Calculations on rhombohedral KSr$_{7}$Ta$_{2}$V$_{6}$O$_{24}$ in R$\bar{3}$m with DFT-PBEsol yield a computed band gap of 0.00 eV.

Calculations on orthorhombic nickel(II) selenite in Pnma with r²SCAN+U yield an elastic constant (C11) of 193 GPa, an elastic constant (C12) of 62.2 GPa, an elastic constant (C13) of 75.0 GPa, an elastic constant (C22) of 175 GPa, an elastic constant (C23) of 90.9 GPa and an elastic constant (C33) of 216 GPa.

With DFT-HSE06, we obtain for orthorhombic SrGaAlTeSe$_{3}$ in Aem2 (in the SrInAlTeSe$_{3}$ lattice) a computed smallest direct gap of 2.237 eV.

With r²SCAN+U+rVV10, we obtain for rhombohedral ZnMnCl$_{4}$ in R$\bar{3}$m a shear modulus of 13 GPa and a Young's modulus of 33 GPa.

Calculations on hexagonal La$_{2}$YMg$_{6}$ in P6/mmm with DFT-r2SCAN yield an absorption of a small sphere in water (400 to 700 nm) of 19 μm²/μm³ and an absorption of a small sphere in water (700 to 1350 nm) of 4.7 μm²/μm³.

With DFT-HSE06, we obtain for Si substituting for O in ilmenite CdSnO3 in R-3 (1 in 24) a computed widest gap near the Fermi level of 1.689 eV and a computed gap between filled and empty levels of 1.058 eV. As measured, undoped CdSnO3 (ilmenite, R-3) has a band gap of 3.07 eV.

Calculations on orthorhombic HfZrTa$_{2}$NbC$_{5}$ in Imm2 ((001) plane strained biaxially by -1.5%) with DFT-r2SCAN yield a lattice constant a of 3.166 Å, a lattice constant b of 4.474 Å, a lattice constant c of 16.23 Å, a density of 11.33 g/cm³, a mean distance to the nearest neighbour of 2.233 Å and a shortest distance from Ta to its first shell of neighbours of 2.226 Å.

Calculations on substitutional F on the Se site ($\mathrm{F_{Se}}$) in hexagonal Te$_{2}$Se in P6$_{3}$mc (growth conditions most conducive to defect formation) with r²SCAN+rVV10 with HSE06 band edges (remark: further charges may be stable) yield a formation energy with Fermi level in mid gap of 0.47 eV.

Calculations on substitutional Si on the Ge site ($\mathrm{Si_{Ge}}$) in monoclinic strontium orthogermanate in P2$_{1}$/c (1 out of 4) with DFT-HSE06 yield a lattice constant a of 5.821 Å, a lattice constant b of 7.188 Å, a lattice constant c of 11.09 Å, a mean distance from the doped site to its 4 nearest neighbours of 1.641 Å and a change in volume per atom of -1.476 %.

Calculations on hexagonal CaPdTe in P$\bar{6}$m2 (in the SrPdTe lattice) with DFT-r2SCAN (remark: doubtful) yield a phonon-limited resistivity at 300 K of 195.6 μΩ cm.

Calculations on ZrNb5C4 in C2/m with DFT-r2SCAN yield a density of 7.43 g/cm³, an energy above competing phases of 86 meV/atom, a cohesive energy of 7.46 eV/atom and a states at Fermi level of 0.40 per eV per atom.

Calculations on electron carriers in tetragonal caesium lead bromide in P4/mbm with r²SCAN with spin–orbit coupling yield a Seebeck coefficient at 900 K (doping 1e+18 per cm³) of -455 μV/K, a Seebeck coefficient at 900 K (doping 1e+19 per cm³) of -264 μV/K and a Seebeck coefficient at 900 K (doping 1e+20 per cm³) of -115 μV/K.